Computed values

Task: estimate the r2SCAN+rVV10 result for Bi2AuGeSe5 in #10.
Answer: ΔHf -0.26 eV/atom

Task: estimate the r2SCAN result for NaScBr4 in #13.
Answer: ΔHf -1.89 eV/atom

Task: estimate the r2SCAN result for Ba2CaSeO6 in #225.
Answer: ΔHf -2.38 eV/atom

Q: What does r2SCAN give for CsSrGa4H4 in #10 (remark: doubtful: it includes the strain energy of another functional's geometry)?
A: The ΔHf is -0.32 eV/atom.

Task: estimate the r2SCAN result for GaAl2Sb2As in #119 (remark: doubtful: it includes the strain energy of another functional's geometry).
Answer: ΔHf -0.35 eV/atom

In experiments on SnS (Pnma), the formation enthalpy is -0.518 eV/atom (298 K).
Q: What does LDA give for SnS in #131?
A: The ΔHf is -0.25 eV/atom.

Measurements on Na2TiO3 (A) find a formation enthalpy of -1576.1 kJ/mol, or -2.7226 eV/atom (298 K).
Task: estimate the HSE06 result for Na2TiO3 in #44.
Answer: ΔHf -2.49 eV/atom

Task: estimate the r2SCAN result for Y13Ni2Ga4 in Immm (no spin).
Answer: ΔHf -0.29 eV/atom

Q: What does PBE give for Mg4CdS5 in #160?
A: The ΔHf is -1.26 eV/atom.

Q: What does PET-OMAD-S (machine-learned potential) give for ScC2 in #191 (remark: doubtful: it relaxed to a cell whose proportions differ from the given one's by over 8%)?
A: The ΔHf is 0.20 eV/atom.

Q: What does r2SCAN give for La2Ni2AsP in #187?
A: The ΔHf is -1.22 eV/atom.

Q: What does r2SCAN give for Po2O3(SO4) in #31?
A: The ΔHf is -1.28 eV/atom.

Task: estimate the r2SCAN+U result for Na2NiIO6 in #5.
Answer: ΔHf -1.09 eV/atom

Task: estimate the optB86b-vdW result for PtBr2F in #71.
Answer: ΔHf -0.55 eV/atom

Task: estimate the r2SCAN result for NaScPb in F-43m.
Answer: ΔHf -0.22 eV/atom

Task: estimate the r2SCAN result for KSnAs in #186.
Answer: ΔHf -0.50 eV/atom

Task: estimate the rev-vdW-DF2 result for Lu3SeI7 in #156.
Answer: ΔHf -1.40 eV/atom

Q: What does r2SCAN give for Th2BP in R-3m?
A: The ΔHf is -0.90 eV/atom.

Q: What does SevenNet-l3i5 (machine-learned potential) give for Hf2ZrC2N in P-3m1?
A: The ΔHf is -1.28 eV/atom.

Task: estimate the r2SCAN result for Na11Hg2Cd2 in #35.
Answer: ΔHf -0.10 eV/atom

Task: estimate the r2SCAN result for Si3B4O12 in #8.
Answer: ΔHf -2.73 eV/atom

Task: estimate the r2SCAN result for V3Cr2OsSi2 in Pmm2.
Answer: ΔHf -0.45 eV/atom

Task: estimate the PBEsol result for AlGa3N4 in #38.
Answer: ΔHf -0.84 eV/atom

Q: What does HSE06 give for CsSrCrUO6 in #216?
A: The ΔHf is -2.69 eV/atom.

Experimentally, W2B (I4/mcm) has a formation enthalpy of -87 kJ/mol (single crystal).
Task: estimate the r2SCAN result for W2B in I4/mcm.
Answer: ΔHf -0.27 eV/atom

Q: What does r2SCAN give for LiMgPdSn in #216 (remark: doubtful: it includes the strain energy of another functional's geometry)?
A: The ΔHf is -0.60 eV/atom.

Q: What does r2SCAN+rVV10 give for Rb5Sc3Mo2S10 in #12?
A: The ΔHf is -1.61 eV/atom.

Task: estimate the r2SCAN result for ZrMnCuBe3 in #160.
Answer: ΔHf -0.18 eV/atom

Q: What does r2SCAN give for Re3Os4N in #187?
A: The ΔHf is -0.04 eV/atom.

Measurements on SnO2 (tetragonal, P42/mnm) find a formation enthalpy of -577.6 kJ/mol (298.15 K).
Q: What does MS2 give for fluorite-type SnO2 (remark: doubtful: it includes the strain energy of another functional's geometry)?
A: The ΔHf is -1.54 eV/atom.

Task: estimate the r2SCAN+rVV10 result for KZn2Sb2 in I4/mmm.
Answer: ΔHf -0.32 eV/atom

Q: What does r2SCAN+rVV10 give for BaTc2Sb2 in #139?
A: The ΔHf is -0.29 eV/atom.